chalcopyrite ZnSnP2 (space group I-42d) by AFQMC on cohesion (with the RPA's size correction) => AFQMC cohesive energy 3.22 eV per atom, ratio of the correlation contribution to the total cohesive energy 53 %
LiSc2O2N (space group P-3m1) by AFQMC on cohesion (with the RPA's size correction) => AFQMC cohesive energy 6.14 eV per atom, ratio of the correlation contribution to the total cohesive energy 34 %